Simulation summary

Formula & Symmetry & Theory & Result \\
\hline
Fe6Ga2C (iron gallium carbide) & P4/mmm & r2SCAN meta-GGA & volume of the conventional unit cell 104.7 Å³; number of formula units Z 1; volume per atom 11.63 Å³ \\
C4O2S4 & P21/c & HSE06+D3 & volume of the conventional unit cell 329.6 Å³; number of atoms in the cell 20 \\